Simulation summary

Sr4Se3Te (space group Pmmm) / MACE-MPA-0 (machine-learned potential) / E_form -1.98 eV atom⁻¹
TlAl3Te5 (space group P21) / r²SCAN / E_form -0.53 eV atom⁻¹
Ba2LaCu3O6 (space group P4/mmm) / r²SCAN / E_form -2.10 eV atom⁻¹
Ba3Ge2O7 (space group I4/mmm) / r²SCAN / E_form -2.46 eV atom⁻¹
ScGe6Te2 (space group R-3m) / r²SCAN / E_form -0.37 eV atom⁻¹
CaPt2As (space group I-42d) / HSE / E_form -0.70 eV atom⁻¹
HoRh3B2 (space group P6/mmm) / r²SCAN / E_form -0.79 eV atom⁻¹
BaPd2Pt2Ag (space group Imm2) / GGA-PBEsol / E_form -0.28 eV atom⁻¹